Computed values

Within r2SCAN+U+rVV10, LiMnI3 (space group R3c) is found to have a total magnetic moment per atom of 0.0 μB/atom. SrTl3 (space group Pm-3m) was studied in GGA-PBE, where its total magnetic moment per atom equals 0.0 μB/atom. Within GGA-PBE, Cs3BP2 (space group Immm) is found to have a total magnetic moment per atom of 0.0 μB/atom. Within r²SCAN, CaSnP2Se6 (space group P-1) is found to have a total magnetic moment per atom of 0.0 μB/atom.